Calculated properties

We ran r²SCAN+U on LiMn2GeO6 (P-1) (element: Li) and found that its hull distance of the fully Li-depleted structure is 113 meV per atom.